Computed values

- TaIrCuGa (space group #216): r²SCAN (remark: elastically unstable) crystallographic density Dx 14.4 g/cm³